Calculated properties

Within DFT-r2SCAN, a (11-20)-oriented surface of scandium manganese silicide (ScMn6Si6) in P6/mmm, #191 is found to have an E_surf of 1.93 J/m².